With DFT (r2SCAN), we obtain for zuktamrurite (FeP<sub>2</sub>) (at 600 kelvin) a κ<sub>L</sub>,a of 33 W m-1 K-1, a b-axis lattice thermal conductivity of 34 W m-1 K-1 and a κ<sub>ph</sub> ∥ c of 39 W m-1 K-1.
Calculations on monoclinic Ge5SSeTe3 (Cm, No. 8) ((001) plane strained biaxially by +2%) with HISS+SOC yield a calculated energy gap of 0.49 eV.
With r²SCAN+rVV10, we obtain for NbP(101)/TaVO<sub>5</sub>(010) a minimum distance across the interface d<sub>min</sub> of 2.08 Å and an interfacial dipole shift of -1.63 eV.
Calculations on Ni<sub>2</sub>InGeO<sub>6</sub> (P1) with r²SCAN+U yield a 11 component of the elastic stiffness tensor in Voigt notation of 332 GPa, a 12 component of the elastic stiffness tensor in Voigt notation of 159 GPa, a 13 component of the elastic stiffness tensor in Voigt notation of 134 GPa, a 22 component of the elastic stiffness tensor in Voigt notation of 331 GPa, a 23 component of the elastic stiffness tensor in Voigt notation of 131 GPa and a 33 component of the elastic stiffness tensor in Voigt notation of 297 GPa.
Calculations on SrLa<sub>2</sub>P<sub>2</sub>N<sub>6</sub> (P-1) with DFT (r2SCAN) yield a V<sub>zz</sub> at the Sr nucleus of -6.02 ×10²¹ V/m², an EFG asymmetry parameter η at the Sr site of 0.84, an absolute value of eQV_zz/h at the strontium nucleus of 44.4 MHz, a maximum strontium nuclear quadrupole resonance (NQR) frequency of 6.96 MHz, a V<sub>zz</sub> at the La nucleus of -8.41 ×10²¹ V/m² and an EFG asymmetry parameter η at the La site of 0.96.
With r²SCAN + SOC, we obtain for hole-type charge carriers in alpha-NaFeO2-type KBiS<sub>2</sub> (remark: The undoped crystal's own electrons and holes change the coefficient by 10 μV/K or more up to 10¹⁸ per cm³ at 900 K, and the second set's often at heavier doping and lower temperature too. Those values hang on the gap, and on giving electrons and holes the same relaxation time. r2SCAN usually makes a gap too narrow. HSE06 gives these bands a gap of 1.54 eV) a S (900 K, doping 1e+18 cm⁻³) of 676 μV K⁻¹, a S (900 K, doping 1e+19 cm⁻³) of 658 μV K⁻¹, a S (900 K, doping 1e+20 cm⁻³) of 462 μV K⁻¹ and a S (900 K, doping 1e+21 cm⁻³) of 261 μV K⁻¹.
With DFT (r2SCAN), we obtain for Sc<sub>3</sub>Pt<sub>4</sub>Ge<sub>4</sub> (Immm) a 11 component of the elastic stiffness tensor in Voigt notation of 240 GPa, a 12 component of the elastic stiffness tensor in Voigt notation of 95.4 GPa, a 13 component of the elastic stiffness tensor in Voigt notation of 103 GPa, a 22 component of the elastic stiffness tensor in Voigt notation of 299 GPa, a 23 component of the elastic stiffness tensor in Voigt notation of 106 GPa and a 33 component of the elastic stiffness tensor in Voigt notation of 271 GPa.
With DFT (r2SCAN), we obtain for monazite-type CaSO4 (P21/c) an electron Fröhlich parameter α<sub>e</sub> of 3.02, a polaron binding energy for electrons of 174 meV, a m*<sub>pol</sub> (electron) of 0.98 m₀, a Frohlich coupling strength for holes of 10.6 and a mean polar LO phonon energy of 55 meV.
Calculations on Ti<sub>6</sub>GeSi (P-4) with DFT (r2SCAN) yield a magnetization M of 0.01 Bohr magnetons per atom.
With r²SCAN+rVV10 shifted to the HSE06 gap, we obtain for Ge3Cl5F (Cm) a refractive index extrapolated to infinite wavelength of 2.01, a high-frequency dielectric constant of 4.05, a n(589 nm) of 2.10, a Δn (long-wavelength limit) of 0.132, a birefringence at 589 nm of 0.168 and an Abbe's number of 16.
Calculations on Nd<sub>3</sub>P<sub>2</sub>Te (P-3m1) with DFT (r2SCAN) yield a formation energy of -1.84 eV atom⁻¹.
With DFT (r2SCAN), we obtain for Sc3RhPd2Ga3 (P-62m) an average imaginary part of the interband relative permittivity (800–2500 nm) of 34.